formula  symmetry  method  remark  result
BaH8Mg2Ni  No. 166  r²SCAN+rVV10  -  cell volume V (hexagonal axes, Z = 3) 362.9 Å³; volume per atom 10.08 Å³
BaKMo6Se6  No. 174  PBEsol  -  unit cell volume (Z = 1) 305.6 Å³; volume per atom 21.83 Å³
TaCl5  C2/m  r2SCAN  -  volume of the unit cell 2061 Å³; number of atoms in the cell 72
Ga3InO8Zn2  No. 166  PBEsol  -  volume of the conventional unit cell (hexagonal axes) 459.2 Å³; number of atoms in the cell 42
C2NbTi  No. 166  PBE  -  volume of the conventional unit cell (hexagonal axes) 128.6 Å³; number of formula units Z 3
Ni7Rh3  No. 12  MACE-MPA-0 (machine-learned potential)  -  unit cell volume 241.4 Å³; number of atoms in the cell 20
CdHgSeTe  No. 156  Stillinger-Weber (force field)  -  cell volume 246.6 Å³; number of formula units Z 2
MgSe2Sn  No. 186  LDA  -  volume of the conventional unit cell 214.2 Å³; number of atoms in the cell 8
GdH2I4La  No. 12  r²SCAN+D3(BJ)  -  cell volume V (Z = 4) 914.9 Å³; volume per atom 28.59 Å³
C4Cr2TaZr  No. 10  r2SCAN  not the ground state  volume of the conventional unit cell 84.41 Å³; number of formula units Z 1; volume per atom 10.55 Å³
Ca4ZnSe5  R3m  HSEsol  -  cell volume V (hexagonal axes, 30 atoms) 956.7 Å³
OSeTi  No. 87  r²SCAN+rVV10  -  volume of the conventional unit cell (24 atoms) 389.0 Å³
NbAg2  Immm  PBEsol  -  cell volume (6 atoms) 100.1 Å³
IrSi3  No. 186  LAK  -  conventional cell volume (Z = 2) 125.0 Å³; volume per atom 15.62 Å³
HfYZn4  No. 123  PET-OMAD-S (machine-learned potential)  -  volume of the unit cell (Z = 1) 103.8 Å³; volume per atom 17.30 Å³
HRbSbSc  No. 156  LDA  -  cell volume (4 atoms) 113.3 Å³; volume per atom 28.32 Å³